Q: What does r2SCAN + SOC give for n-type carriers in mullite-type Al4Bi2O9?
A: The Seebeck coefficient at 900 K (doping 1e+18 per cm³) is -607 μV/K, the Seebeck coefficient at 900 K (doping 1e+19 per cm³) is -410 μV/K, the Seebeck coefficient at 900 K (doping 1e+20 per cm³) is -222 μV/K and the Seebeck coefficient at 900 K (doping 1e+21 per cm³) is -88 μV/K.

Task: estimate the HSE06 + SOC result for n-type carriers in InBiO3 (space group Pcca).
Answer: Seebeck coefficient at 900 K (doping 1e+18 per cm³) -504 μV/K, Seebeck coefficient at 900 K (doping 1e+19 per cm³) -308 μV/K and Seebeck coefficient at 900 K (doping 1e+20 per cm³) -134 μV/K

Task: estimate the r2SCAN + SOC result for hole transport in Mo2SeS3 (space group P-6m2) (remark: The undoped crystal's own electrons and holes change the coefficient by 10 μV/K or more up to 10¹⁹ per cm³ at 900 K, and the second set's often at heavier doping and lower temperature too. Those values hang on the gap, and on giving electrons and holes the same relaxation time. r2SCAN usually makes a gap too narrow).
Answer: Seebeck coefficient at 900 K (doping 1e+18 per cm³) 118 μV/K, Seebeck coefficient at 900 K (doping 1e+19 per cm³) 440 μV/K, Seebeck coefficient at 900 K (doping 1e+20 per cm³) 271 μV/K and Seebeck coefficient at 900 K (doping 1e+21 per cm³) 111 μV/K

Task: estimate the r2SCAN + SOC result for hole transport in Be3SrO4 (space group P-62c).
Answer: Seebeck coefficient at 900 K (doping 1e+18 per cm³) 821 μV/K, Seebeck coefficient at 900 K (doping 1e+19 per cm³) 623 μV/K, Seebeck coefficient at 900 K (doping 1e+20 per cm³) 426 μV/K and Seebeck coefficient at 900 K (doping 1e+21 per cm³) 234 μV/K

Task: estimate the HSE06 + SOC result for n-type carriers in HgCu2SiTe3Se (space group Cm).
Answer: Seebeck coefficient at 900 K (doping 1e+18 per cm³) -343 μV/K, Seebeck coefficient at 900 K (doping 1e+19 per cm³) -269 μV/K and Seebeck coefficient at 900 K (doping 1e+20 per cm³) -126 μV/K

Q: What does r2SCAN + SOC give for n-type carriers in Ca2GeSiN4 (space group I-4)?
A: The Seebeck coefficient at 900 K (doping 1e+18 per cm³) is -753 μV/K, the Seebeck coefficient at 900 K (doping 1e+19 per cm³) is -556 μV/K, the Seebeck coefficient at 900 K (doping 1e+20 per cm³) is -366 μV/K and the Seebeck coefficient at 900 K (doping 1e+21 per cm³) is -205 μV/K.

Q: What does r2SCAN + SOC give for n-type carriers in Cs2Se3 (space group Cmc21) (remark: The undoped crystal's own electrons and holes change the coefficient by 10 μV/K or more up to 10¹⁸ per cm³ at 900 K, and the second set's often at heavier doping and lower temperature too. Those values hang on the gap, and on giving electrons and holes the same relaxation time. r2SCAN usually makes a gap too narrow. HSE06 gives these bands a gap of 1.63 eV)?
A: The Seebeck coefficient at 900 K (doping 1e+18 per cm³) is -568 μV/K, the Seebeck coefficient at 900 K (doping 1e+19 per cm³) is -408 μV/K, the Seebeck coefficient at 900 K (doping 1e+20 per cm³) is -218 μV/K and the Seebeck coefficient at 900 K (doping 1e+21 per cm³) is -62 μV/K.

Q: What does HSE06 + SOC give for electrons in Zn2TeSe (space group I-42d)?
A: The Seebeck coefficient at 900 K (doping 1e+18 per cm³) is -378 μV/K, the Seebeck coefficient at 900 K (doping 1e+19 per cm³) is -192 μV/K and the Seebeck coefficient at 900 K (doping 1e+20 per cm³) is -76 μV/K.

Q: What does r2SCAN + SOC give for n-type carriers in CuMgLaP2 (space group P3m1) (remark: The undoped crystal's own electrons and holes change the coefficient by 10 μV/K or more up to 10¹⁸ per cm³ at 600 K and up to 10¹⁹ at 900 K, and the second set's often at heavier doping and lower temperature too. Those values hang on the gap, and on giving electrons and holes the same relaxation time. r2SCAN usually makes a gap too narrow. HSE06 gives these bands a gap of 1.03 eV)?
A: The Seebeck coefficient at 900 K (doping 1e+18 per cm³) is -125 μV/K, the Seebeck coefficient at 900 K (doping 1e+19 per cm³) is -454 μV/K, the Seebeck coefficient at 900 K (doping 1e+20 per cm³) is -324 μV/K and the Seebeck coefficient at 900 K (doping 1e+21 per cm³) is -152 μV/K.

Q: What does r2SCAN + SOC give for electrons in NaCuO (space group I4/mmm)?
A: The Seebeck coefficient at 900 K (doping 1e+18 per cm³) is -700 μV/K, the Seebeck coefficient at 900 K (doping 1e+19 per cm³) is -502 μV/K, the Seebeck coefficient at 900 K (doping 1e+20 per cm³) is -307 μV/K and the Seebeck coefficient at 900 K (doping 1e+21 per cm³) is -124 μV/K.

Q: What does r2SCAN + SOC give for holes in CaGe(PO4)2 (space group C2/c)?
A: The Seebeck coefficient at 900 K (doping 1e+18 per cm³) is 776 μV/K, the Seebeck coefficient at 900 K (doping 1e+19 per cm³) is 578 μV/K, the Seebeck coefficient at 900 K (doping 1e+20 per cm³) is 381 μV/K and the Seebeck coefficient at 900 K (doping 1e+21 per cm³) is 192 μV/K.

Task: estimate the HSE06 + SOC result for hole transport in TiSrTeO6 (space group P312) (remark: The holes are so heavy that they may hop rather than move in bands, which the calculation assumes).
Answer: Seebeck coefficient at 900 K (doping 1e+18 per cm³) 860 μV/K, Seebeck coefficient at 900 K (doping 1e+19 per cm³) 662 μV/K, Seebeck coefficient at 900 K (doping 1e+20 per cm³) 463 μV/K and Seebeck coefficient at 900 K (doping 1e+21 per cm³) 265 μV/K